Simulation summary

formula  symmetry  case  theory  remark  result
CuTe(001)/AlAs(110) interface  -  -  r²SCAN+rVV10 with HSE06 band edges  this method failed a lab check: a barrier's change between two metals on one substrate  electron barrier 1.45 eV; hole barrier 0.531 eV
Fe2Rh4Pt3  P-1  -  DFT (r2SCAN)  -  states at Fermi level with spin-orbit coupling 1.09 per eV per atom; cohesive energy with spin-orbit coupling 5.21 eV/atom
MgTi2O2(PO4)2  P2_1/c  at 300 K  DFT (r2SCAN)  -  cubic forces at classical thermal displacements percent of harmonic 13; four phonon percent of heat carrying phonons scattering 9; tunnelling percent of conductivity 11
Rb3TlCr2Br9  P-3m1  -  r²SCAN+U+rVV10  -  states at Fermi level with spin-orbit coupling 0.08 per eV per atom
MnTi5Te10  P-1  -  r²SCAN+rVV10  -  elastic constant (C45) -1.1 GPa; elastic constant (C46) -3.1 GPa; elastic constant (C56) 2.5 GPa
BaLa2Cr2O7  I4/mmm  at 600 K  r²SCAN+U  -  median free path (heat carriers) 25 nm; median speed (heat carriers) 3.5 km/s; median lifetime (heat carriers) 7.2 ps
2D heterostructure MgAl2S4/PtSe2  -  -  r²SCAN+rVV10 with HSE06 band edges  -  electron barrier from the lower sheet into the upper 1.13 eV
MgBe2SeS2  Cc  -1.2% uniaxial strain along [001]  PBE0-1/3+SOC  -  volume 17.6 Å³ per atom